DFT results

crystal & space group & theory & unit cell volume (40 atoms) [Å³] \\
\hline
Ba1 F6 Fr2 Sr1 & No. 225 & PET-MAD-S 1.6 (machine-learned potential) & 967.3 \\